r2SCAN run on Li2MgPb (space group Fm-3m) finished: total spin moment per formula unit = 0.00 μB
r²SCAN+rVV10 run on orthorhombic CsSeCN (space group Pnma) finished: total spin moment per formula unit = 0.00 μB
r²SCANh run on rhombohedral VCl3 (space group R-3) (remark: in its own antiferromagnetic order) finished: total spin moment per formula unit = 0.00 μB
r2SCAN run on orthorhombic CoPtCu (space group Imm2) (remark: another spin order may be lower) finished: total spin moment per formula unit = 2.39 μB